Simulation summary

| compound | space group | system | theory | remark | result |
|---|---|---|---|---|---|
| WSe₂(0001)/PbSe(111) | - | - | r²SCAN+rVV10 | - | work of interfacial separation 0.26 J/m²; d_min (film–substrate) 3.34 Å; interfacial dipole 0.01 eV |
| tetragonal BaNi₂P₄ | - | - | r2SCAN meta-GGA | elastically unstable | volumetric mass density 5.12 g cm⁻³ |
| ordered Hf₀.₅Zr₀.₅Au₂ | #123 | treated as non-magnetic | r2SCAN meta-GGA | - | volumetric mass density 15.78 g cm⁻³; cohesion energy 4.90 eV per atom; D(EF) 0.475 per eV per atom |
| Zn4STe3 | Cm | - | GGA-PBEsol | - | cell volume per atom 25.7 Å³/atom |
| 4H-SiC covered by Sr₀.₇Tb₀.₃O₁.₁₅ | - | - | r²SCAN with hybrid band edges | a learned potential made the glass; 4f levels left out | valence band offset (VBO, barrier for holes) 1.896 eV |
| Ti₂Co₂Ir₂ZnIn | #115 | - | r2SCAN meta-GGA | metallic, and in good metals electrons carry most of the heat | Pugh's ratio B/G 2.61; P-wave velocity VP 5.04 km s⁻¹; sound velocity vT (shear mode) 2.54 km s⁻¹; mean sound speed 2.85 km s⁻¹; Debye temperature θD 350 K; glass limit of κ_lat 0.96 W/(m K) |
| ScPt2Ni | P4/mmm | - | SevenNet-l3i5 (machine-learned potential) | without LO-TO splitting | highest-frequency Γ mode without LO–TO splitting 267 1/cm |
| SrZn₃Ge₂ | #12 | - | r2SCAN meta-GGA | - | real part ε1 of the complex permittivity for 633 nm light 11; imaginary permittivity ε″ at 633 nm 26 |
| ordered Zr₀.₁₂₅Ti₀.₈₇₅N | #225 | (110) face, terminated by ZrTi₃N₄ over Ti₄N₄ | r2SCAN meta-GGA | - | vacuum work function 2.83 eV |
| In6TeO12 | R-3 | Te vacancy | HSE06 hybrid DFT | further charges may be stable | charge-state transition level (-1/-2) referenced to the VBM 2.49 eV; charge-state transition level (-1/-2) under the CBM 0.38 eV |
| ordered ZnSe₀.₅S₀.₅ | #112 | - | HSE06, with r²SCAN's spin-orbit correction | - | calculated energy gap of the cell's light-absorbing material 2.79 eV |
| ordered Ba₀.₇₅Sr₀.₂₅S | #65 | temperature: 600 K | r²SCAN+rVV10 | - | frequency below which phonons contribute 50% of κL 36 1/cm; frequency below which phonons contribute 90% of κL 96 1/cm |
| MnF2 | Pa-3 | temperature: 300 | r2SCAN meta-GGA | - | 4-phonon to total scattering rate ratio for heat-carrying modes (phonon BTE, r2SCAN, 300 K) 11.0 %; r2SCAN BTE mean free path Λ50 at 50% thermal conductivity accumulation at 300 K 4.9 nm |
| AgGaSiS4 | I-4 | Ga on Si's site | r²SCAN with HSE06 band edges | further charges may be stable | charge-state transition level (0/-1) referenced to the VBM 0.70 eV; charge-state transition level (0/-1) under the CBM 2.86 eV |
| AgInP₂Se₆ | #163 | point defect As_Se, at the chemical potential limit most favorable to the defect | r²SCAN+rVV10 with HSE06 band edges | - | energy of defect formation with the Fermi level at the gap centre 0.91 eV |
| Cd₃Sn₂S₃Te₂ | #160 | - | PET-OMAD-S (machine-learned potential) | - | ΔEf -0.39 eV per atom |
| LaSc₂MgPd₄ | #166 | - | r2SCAN meta-GGA | - | elastic shear modulus 26.5 GPa; tensile modulus 71.6 GPa; negative ratio of transverse to axial strain 0.35; volumetric mass density 7.11 g cm⁻³; incompressibility K 75.1 GPa; universal anisotropic index 0.72 |
| KBa2AcF8 | I-4m2 | - | r²SCAN+SOC | - | valence-band spin-splitting energy 8 meV; spin-splitting parameter α of the valence band 0.06 eV Å; conduction-band spin splitting 0.00 meV |
| HfZrNi₂Cu₂In₂ | #115 | - | r2SCAN meta-GGA | - | ΔEf -0.36 eV per atom |
| Sr₂Pb | #62 | holes in the valence band | r²SCAN+SOC | The undoped crystal's own electrons and holes change the coefficient by 10 μV/K or more up to 10¹⁹ per cm³ at 600 K and up to 10²⁰ at 900 K, and the second set's often at heavier doping and lower temperature too. Those values, of which some even have their sign reversed, hang on the gap, and on giving electrons and holes the same relaxation time. r2SCAN usually makes a gap too narrow. HSE06 gives these bands a gap of 0.12 eV | S (300 K, doping 1e+18 cm⁻³) 390 uV/K; S (300 K, doping 1e+19 cm⁻³) 214 uV/K; S (300 K, doping 1e+20 cm⁻³) 91 uV/K |
| CoNiRhPt | #119 | - | r2SCAN meta-GGA | - | perceptual lightness L* 87; a* 2; yellowness (b*) 2; C* 3 |
| ScZr₂Fe₉ | #166 | - | r2SCAN meta-GGA | - | relative change in magnetic moment per unit volumetric strain, (dM/M)/(dV/V) 0.87; incompressibility K 142 GPa |
| NaCaBe₂(BO₃)₂F | #9 | - | HSE06 hybrid DFT | - | calculated VBM–CBM gap 7.02 eV |
| Sr₂AcSbO₆ | #14 | - | r2SCAN meta-GGA | - | avg. Bader charge (Sr) 1.61 e; avg. Bader charge (Ac) 2.24 e; avg. Bader charge (Sb) 3.02 e; avg. Bader charge (O) -1.41 e |
| cadmium arsenate (Cd₃(AsO₄)₂) | #14 | self-localized electron | r2SCAN meta-GGA | no self-trapped carrier was found | self-trapping energy EST 0.00 eV |
| Ba₂BiSb₃O₈ | #8 | - | rev-vdW-DF2 | - | electron effective mass 2.07 m0 |
| Ca2GaNbO6 | C2/m | holes | HSE06+SOC | - | S (900 K, doping 1e+18 cm⁻³) 805 uV/K; S (900 K, doping 1e+19 cm⁻³) 607 uV/K; S (900 K, doping 1e+20 cm⁻³) 410 uV/K; S (900 K, doping 1e+21 cm⁻³) 227 uV/K |
| Y₅InGe₂ | #140 | - | r2SCAN meta-GGA | - | relative change in magnetic moment per unit volumetric strain, (dM/M)/(dV/V) -0.80; incompressibility K 62.3 GPa |
| Pt₂VGe | #51 | - | r2SCAN meta-GGA | - | incompressibility 182 GPa |
| K₂BaSb₂O₇ | #139 | recoil-free γ-ray resonance absorption by antimony-121 | r2SCAN meta-GGA | - | isomer shift (IS) at the Sb site relative to InSb 7.45 mm/s; signed quadrupole coupling constant (QCC) of Sb 6.32 mm/s; Vzz(Sb) -14.4 ×10²¹ V/m²; EFG asymmetry parameter η at the Sb site 0.00 |
| Ti2Pd2GaSb | Ama2 | - | HSE06 hybrid DFT | - | calculated VBM–CBM gap 0.87 eV |
| Cs3La2US6 | C2/m | - | r²SCAN+rVV10 | - | electron effective mass 0.55 m0 |